Simulation summary

Task: estimate the LDA (VWN) result for tetragonal Rh₂CoAl₃ (P4/mmm).
Answer: net magnetic moment 0.00 μB per formula unit